{"compound": "Cd₂Zn₄S₂TeSe₃", "space_group": "No. 8", "method": "r²SCAN", "unit cell volume [Å³]": 589.0, "number of atoms in the cell": 24}
{"compound": "BaCr₅Fe₃", "space_group": "No. 12", "method": "r²SCAN", "cell volume [Å³]": 1256, "number of atoms in the cell": 72}
{"compound": "C₆N₁₂O₁₆", "space_group": "No. 14", "method": "r2SCAN+D3(BJ)", "volume of the conventional unit cell [Å³]": 794.6, "number of atoms in the cell": 68, "volume per atom [Å³]": 11.69}
{"compound": "RbPbSbBr₄Cl₂", "space_group": "No. 5", "method": "r²SCAN", "unit-cell volume (18 atoms) [Å³]": 704.3}
{"compound": "CaAuCuGe2", "space_group": "I-4m2", "method": "r²SCAN", "unit cell volume (10 atoms) [Å³]": 188.6, "volume per atom [Å³]": 18.86}
{"compound": "Ti₂Pt₂SiGe", "space_group": "No. 115", "method": "PBEsol", "unit cell volume (6 atoms) [Å³]": 101.6}
{"compound": "Mo2Se5", "space_group": "C2/m", "method": "r2SCAN+rVV10", "conventional cell volume [Å³]": 1245, "number of formula units Z": 8}
{"compound": "MgSn₂CdTe₄", "space_group": "No. 10", "method": "HSE06", "volume of the unit cell [Å³]": 238.0, "number of atoms in the cell": 8}
{"compound": "LiSrFe₄Si₄", "space_group": "No. 123", "method": "r²SCAN", "unit-cell volume [Å³]": 155.0, "number of atoms in the cell": 10}
{"compound": "Zn₂CoMnO₄", "space_group": "No. 7", "method": "r2SCAN+U", "cell volume V (Z = 2) [Å³]": 195.4}
{"compound": "potassium monouranate", "space_group": "No. 139", "method": "r2SCAN+rVV10", "volume of the conventional unit cell (Z = 2) [Å³]": 245.0}
{"compound": "Ti₅TaCo₄", "space_group": "No. 123", "method": "MACE-MPA-0 (machine-learned potential)", "unit cell volume (Z = 1) [Å³]": 140.7}